Crystal	Symmetry	Functional	Result
Li2Ba4Cd3P6	Cmcm	r2SCAN+rVV10	volume of the unit cell 1490 Å³; number of formula units Z 4
ZrNbO4	P-4m2	MACE-MPA-0 (machine-learned potential)	volume of the conventional unit cell (Z = 1) 67.84 Å³
Al3BN2P2	P-4m2	LAK	volume of the conventional unit cell (Z = 1) 104.0 Å³
PtZnIn	F-43m	r2SCAN meta-GGA	cell volume (12 atoms) 235.2 Å³; volume per atom 19.60 Å³
CdTiO3	P21/c	r2SCAN meta-GGA	unit cell volume 238.4 Å³; number of formula units Z 4
BaSn3	P63/mmc	DFT (PBEsol)	volume of the unit cell 243.9 Å³; number of atoms in the cell 8
AsO2	Pnma	r2SCANh	cell volume V (Z = 8) 332.9 Å³
LaGd3Pt4Bi4	P-43m	SevenNet-0+D3(BJ) (machine-learned potential)	volume of the conventional unit cell 306.6 Å³; number of formula units Z 1
RuNi2AgAl4	P4/mmm	DFT (PBEsol)	unit cell volume 104.8 Å³; number of atoms in the cell 8
Co3Al	Fm-3m	r2SCAN meta-GGA	unit cell volume (Z = 4) 180.9 Å³; volume per atom 11.31 Å³
In2Te5	I4/m	r2SCAN meta-GGA	unit-cell volume (14 atoms) 505.4 Å³
SrCaCr2O8	I-4m2	r2SCAN+rVV10	unit-cell volume 344.1 Å³; number of formula units Z 2
TaSiC2	P63mc	DFT (PBEsol)	cell volume 97.65 Å³; number of formula units Z 2
ordered CdS0.5Te0.5	I-42d	Stillinger-Weber (force field)	cell volume 465.2 Å³; number of atoms in the cell 16; volume per atom 29.07 Å³
KTaOCl4	C2	r2SCAN meta-GGA	unit-cell volume (Z = 2) 347.9 Å³
BaMnZnF6	P312	PBEsol+U	cell volume V 142.9 Å³; number of atoms in the cell 9
TiAu2	I4/mmm	HSE06 hybrid DFT	cell volume (Z = 2) 101.5 Å³
Fe3Sn	Fm-3m	r2SCAN meta-GGA	cell volume 219.5 Å³; number of atoms in the cell 16
ScTaO4	P21/c	r2SCAN meta-GGA	unit cell volume (Z = 4) 285.4 Å³
MgRhCuSn	F-43m	r2SCAN+rVV10	volume of the unit cell (Z = 4) 248.4 Å³
rock-salt LaSe	Fm-3m	DFT (PBEsol)	unit cell volume 218.0 Å³; number of formula units Z 4
Tl2Hg2ZnS4	C2/c	r2SCAN+rVV10	volume of the conventional unit cell (36 atoms) 874.1 Å³; volume per atom 24.28 Å³
HfTiReAu	P4/nmm	r2SCAN meta-GGA	unit cell volume 136.6 Å³; number of atoms in the cell 8; volume per atom 17.07 Å³
Lu3InS6	R3	r2SCAN meta-GGA	cell volume (hexagonal axes, 30 atoms) 701.4 Å³